Calculated properties

Task: estimate the PBEsol result for fluorite-type strontium chloride (ε_biax = -1.5% in the (001) plane).
Answer: E_strain 3.581 meV/atom and mean in-plane stress (negative in compression) -1.286 GPa

Q: What does PET-OMAD-S (machine-learned potential) give for HgZn4SeTe4 [Cm] (+1.5% biaxial strain in the (001) plane, other dimensions held)?
A: The E_strain is 4.113 meV/atom and the mean in-plane stress (negative in compression) is 1.501 GPa.

Task: estimate the r²SCAN result for wurtzite magnesium telluride (shear strain of +4.5% between the [11-20] and [0001] directions).
Answer: E_strain 2.483 meV/atom and shear stress 0.523 GPa

Task: estimate the PBEsol result for In3AlP3As [Amm2] (+2.4% biaxial strain in the (010) plane).
Answer: E_strain 11.54 meV/atom and mean in-plane stress (negative in compression) 3.059 GPa

Task: estimate the PBEsol result for YAlO3 [P3m1] (-2% biaxial strain in the (0001) plane).
Answer: E_strain 9.124 meV/atom and mean in-plane stress (negative in compression) -6.217 GPa

Q: What does r²SCAN give for rock-salt yttrium nitride [Fm-3m, No. 225] (ε_biax = +0.5% in the (001) plane)?
A: The E_strain is 0.852 meV/atom and the mean in-plane stress (negative in compression) is 1.833 GPa.

Task: estimate the LDA result for galena (lead sulfide) ((111) in-plane biaxial strain of +2%, no out-of-plane cell relaxation).
Answer: E_strain 8.136 meV/atom and mean in-plane stress (negative in compression) 2.650 GPa

Q: What does PBEsol give for zinc aluminum selenide (ZnAl2Se4) [P-42m, No. 111] (under uniaxial strain of +1.5% in the [110] direction, other dimensions fixed)?
A: The E_strain is 1.538 meV/atom and the uniaxial stress σ (positive in tension) is 1.468 GPa.

Q: What does r²SCAN give for griceite (lithium fluoride) (ε_biax = +0.8% in the (110) plane)?
A: The E_strain is 0.287 meV/atom and the mean in-plane stress (negative in compression) is 1.647 GPa.

Task: estimate the r²SCAN result for calcium metavanadate (CaV2O6) [C2/m, No. 12] (under uniaxial strain of -1.5% in the [010] direction, other dimensions fixed).
Answer: E_strain 2.182 meV/atom and uniaxial stress σ (positive in tension) -2.813 GPa

Task: estimate the vdW-DF2 result for ZnGa4P4S [R3m, No. 160] (ε_biax = +0.5% in the (11-20) plane).
Answer: E_strain 0.393 meV/atom and mean in-plane stress (negative in compression) 0.672 GPa

Task: estimate the GFN1-xTB (tight binding) result for cubic titanium disulfide [Fd-3m, No. 227] (shear strain of +1.12% between the [001] and [110] directions).
Answer: E_strain 0.182 meV/atom and shear stress 0.278 GPa

Task: estimate the r²SCAN result for HgZnCdSe3 [Cc, No. 9] (under uniaxial strain of +2% in the [010] direction, other dimensions fixed).
Answer: E_strain 2.833 meV/atom and uniaxial stress σ (positive in tension) 1.673 GPa

Q: What does PBEsol give for RuAl2 [I4/mmm, No. 139] (uniaxial [110] strain of +1%)?
A: The E_strain is 1.243 meV/atom and the uniaxial stress σ (positive in tension) is 2.990 GPa.

Q: What does PBEsol give for lithium platinate (Li2PtO3) [C2/m, No. 12] (uniaxial [100] strain of +2.25%)?
A: The E_strain is 2.310 meV/atom and the uniaxial stress σ (positive in tension) is 3.546 GPa.

Q: What does GFN1-xTB (tight binding) give for InGaN2 [R3m, No. 160] (shear strain of +3.6% between the [11-20] and [1-100] directions)?
A: The E_strain is 2.475 meV/atom and the shear stress is 1.486 GPa.